Computed values

RbK2VO4 (space group Ccc2)
functional: DFT-r2SCAN
unit cell volume: 592.3 Å³
number of formula units Z: 4
volume per atom: 18.51 Å³